First-principles data

compound  symmetry  case  method  remark  result
Ta3WRu2  P4/mmm  -  DFT (r2SCAN)  -  real part ε1 of the complex permittivity for 633 nm light 9.9; imaginary relative permittivity (2nk) at 633 nm 36
In2Ga4PAs5  Pmm2  -1.2% uniaxial strain along [001]  DFT (r2SCAN)  -  volume per atom 24.0 Å³/atom
Cd3MgS4  No. 215  S antisite on the Cd site, in the growth regime where the defect forms most readily  r2SCAN+rVV10 with HSE06 band edges  -  defect formation energy at the valence band maximum (q = +3) 1.38 eV; defect formation energy at the valence band maximum (q = +2) 1.06 eV; defect formation energy at the valence band maximum (q = +1) 1.30 eV; defect formation energy at the valence band maximum (q = 0) 2.23 eV; defect formation energy at the valence band maximum (q = -1) 4.04 eV; defect formation energy at the valence band maximum (q = -2) 6.27 eV
Mo6AlNb  No. 123  -  PET-OMat-S (machine-learned potential)  -  shear modulus (VRH average) 74.01 GPa; isotropic Young's modulus in the Voigt–Reuss–Hill (VRH) scheme 198.7 GPa; elastic tensor component C11 313.1 GPa; elastic tensor component C12 156.9 GPa; elastic tensor component C13 161.1 GPa; elastic tensor component C33 305.3 GPa
NbRbB2O6  No. 31  -  DFT (r2SCAN)  -  G-modulus 26.8 GPa; Young modulus 67.9 GPa; Poisson's ratio (μ) 0.27; density 3.49 g/cm³; bulk modulus under hydrostatic loading 47.0 GPa; universal anisotropy index (5G_V/GR + KV/KR − 6) 3.8
cubic yttrium oxide  No. 206  K-on-Y substitution, position 8a, x/a = 0, y/b = 0, z/c = 0  DD-RSH-CAM  further charges may be stable  double acceptor level (-1/-2) above Ev 2.48 eV; double acceptor level (-1/-2) below Ec 4.58 eV
(110) MoTi4C4 surface  No. 87  terminated by half a plane of Mo over TiC  DFT (r2SCAN)  -  surface energy 2.93 J m-2
LiBeN  P21/c  Si on N's site  hybrid DFT (HSE06)  -  acceptor ionization energy (0/-1) 2.37 eV; acceptor level (0/-1) below Ec 1.53 eV